{"formula": "tetragonal Ca4Pt2FeNiN2", "sg": "I4/mmm, tetragonal", "case": "(001) plane strained biaxially by +1.6%, remaining dimensions unchanged", "xc": "r2SCAN+rVV10", "magnetization M [Bohr magnetons per atom]": 0.20}